First-principles data

Crystal; Symmetry; Method; DOS(EF) [per eV per atom]
Y5Ga3; No. 193; r2SCAN meta-GGA; 0.89